First-principles data

1. ScFeRh (Imma): PET-OMat-S (machine-learned potential) unit-cell volume (Z = 4) 186.1 Å³
2. ordered Hf0.5Ti0.5As0.5Sb0.5 (P6_3mc): HSEsol unit cell volume (8 atoms) 163.0 Å³
3. SmBiTe3 (R3m): r²SCAN+D4 volume of the conventional unit cell (hexagonal axes, Z = 3) 535.5 Å³, volume per atom 35.70 Å³
4. MgZnSi (P-6m2): PET-MAD-S 1.6 (machine-learned potential) (remark: doubtful: it relaxed to a cell whose proportions differ from the given one's by over 8%) unit-cell volume (Z = 3) 161.7 Å³
5. ZrNbZn6 (P4/mmm): TPSS unit cell volume (Z = 1) 123.1 Å³
6. Hf2Au2CuZnAl2 (P-4m2): r2SCAN cell volume V 133.5 Å³, number of formula units Z 1
7. BiSc2O2 (I4/mmm): r2SCAN volume of the unit cell (10 atoms) 171.2 Å³
8. CoPtPd2 (I-4m2): PBEsol conventional cell volume (Z = 2) 110.5 Å³, volume per atom 13.81 Å³
9. CoNi3Si8 (Pmmm): PBE cell volume 158.3 Å³, number of atoms in the cell 12
10. ordered In0.8Al0.2As (I-4m2): PBEsol cell volume 540.9 Å³, number of atoms in the cell 20
11. Ti3AlN (P6_3/mmc): PBE volume of the unit cell 142.2 Å³, number of atoms in the cell 10, volume per atom 14.22 Å³
12. FeB-type zirconium monogermanide: r2SCAN unit-cell volume (Z = 4) 150.5 Å³
13. LiNbRhGa (F-43m): rSCAN volume of the unit cell (16 atoms) 227.3 Å³, volume per atom 14.20 Å³
14. Ba2SnPbO6 (P4/mmm): MACE-MPA-0 (machine-learned potential) conventional cell volume (Z = 1) 155.9 Å³
15. K2LuGaO4 (P2/m): PBEsol unit cell volume (Z = 1) 108.7 Å³
16. ordered PbZr0.5Ti0.5O3 (I4mm): r²SCAN+rVV10 (remark: doubtful: it relaxed to a cell whose proportions differ from the given one's by over 8%) volume of the conventional unit cell (20 atoms) 267.6 Å³, volume per atom 13.38 Å³